First-principles data

LaRhSeO6 [P312] / r2SCAN meta-GGA / density 6.00 g/cm³ / energy above competing phases 71 meV/atom / cohesive energy 4.89 eV/atom
LiRhTiO4 [Pmc21] / r2SCAN meta-GGA / density 5.10 g/cm³ / energy above competing phases 30 meV/atom / cohesive energy 5.52 eV/atom; vs measured: LiRhTiO4 (spinel, Fd-3m): density 4.94 g/cm³ (X-ray)
Ga(OH)3 [Cc, #9], spin polarization neglected / r²SCAN+rVV10 / density 4.05 g/cm³ / cohesive energy 4.12 eV/atom; vs measured: Ga(OH)3 (Im-3): density 3.84 g/cm³
LiBaAs [P63/mmc, #194] / r2SCAN meta-GGA / density 4.44 g/cm³ / cohesive energy 3.35 eV/atom
GdBrF2 [R-3m, #166] / r²SCAN+rVV10 / density 6.34 g/cm³ / energy above competing phases -16 meV/atom / cohesive energy 5.59 eV/atom
defect chalcopyrite HgGa2S4 / r²SCAN+rVV10 / density 4.96 g/cm³ / energy above competing phases -26 meV/atom / cohesive energy 3.41 eV/atom; vs measured: density 5 g/cm³ (defect chalcopyrite)
LaAuAl [Imm2, #44] / r2SCAN meta-GGA / density 8.48 g/cm³ / cohesive energy 4.47 eV/atom / states at Fermi level 0.516 per eV per atom
CdPbBi2 [P4/mmm, #123] / r²SCAN+rVV10 / density 10.61 g/cm³ / cohesive energy 2.26 eV/atom / states at Fermi level 0.595 per eV per atom
K2TcI6 [P21/c] / r2SCAN meta-GGA / density 4.27 g/cm³ / energy above competing phases -28 meV/atom / cohesive energy 2.64 eV/atom
La3TiSb5 [P63/mcm, #193] / r²SCAN+rVV10 / density 7.16 g/cm³ / energy above competing phases -18 meV/atom / cohesive energy 4.69 eV/atom / states at Fermi level 0.31 per eV per atom
Ba2Ag2I [R-3m] / r²SCAN+rVV10 / density 5.70 g/cm³ / energy above competing phases -28 meV/atom / cohesive energy 3.28 eV/atom / states at Fermi level 0.65 per eV per atom
Ti2CuIn [I4/mmm, #139] / DFT (PBEsol) / density 7.095 g/cm³ / mean distance to the nearest neighbour 2.790 Å / lattice constant a 3.946 Å / lattice constant c 8.239 Å / mean distance from the In site to its 12 nearest neighbours 2.832 Å
TaTc2Si [Cmcm] / r2SCAN meta-GGA / density 11.53 g/cm³ / energy above competing phases 31 meV/atom / cohesive energy 6.81 eV/atom / states at Fermi level 0.60 per eV per atom
LuRhAl5 [P4/mmm] / DFT (PBE) / density 5.53 g/cm³ / energy above competing phases 15 meV/atom / cohesive energy 4.46 eV/atom / states at Fermi level 0.30 per eV per atom
Zr2Ti7O9 [P-62m, #189] / DFT (PBE) / density 5.51 g/cm³ / energy above competing phases 36 meV/atom / cohesive energy 6.86 eV/atom / states at Fermi level 0.10 per eV per atom
ErRuSi [Pnma, #62] / r2SCAN meta-GGA / density 9.43 g/cm³ / energy above competing phases -25 meV/atom / states at Fermi level 0.76 per eV per atom
Rb2RuSF4 [P4/mmm, #123] / HSE06+D3 / density 3.49 g/cm³
NaZn2GaO4 [Pmn21, #31] / r2SCAN meta-GGA / density 4.83 g/cm³ / energy above competing phases 12 meV/atom / cohesive energy 4.11 eV/atom
LuPdCd [P-62m] / DFT (PBE) / density 10.30 g/cm³ / energy above competing phases -3 meV/atom / cohesive energy 3.53 eV/atom / states at Fermi level 0.69 per eV per atom
BaCaPt [Pnma, #62] / r2SCAN meta-GGA / density 6.71 g/cm³ / energy above competing phases 38 meV/atom / cohesive energy 4.00 eV/atom / states at Fermi level 0.32 per eV per atom
Cs5GdS4 [P42/nmc] / DFT (PBE) / density 3.54 g/cm³ / energy above competing phases 77 meV/atom / cohesive energy 3.23 eV/atom
BaLaGaHfO6 [I-4, #82] / r2SCAN meta-GGA / density 7.87 g/cm³ / cohesive energy 6.47 eV/atom
CrWO4 [P-1, #2] / DFT (PBE) / density 7.84 g/cm³ / energy above competing phases 49 meV/atom / cohesive energy 6.17 eV/atom
BaNH [Pnma, #62] / r2SCAN meta-GGA / density 4.75 g/cm³ / energy above competing phases -77 meV/atom / cohesive energy 3.79 eV/atom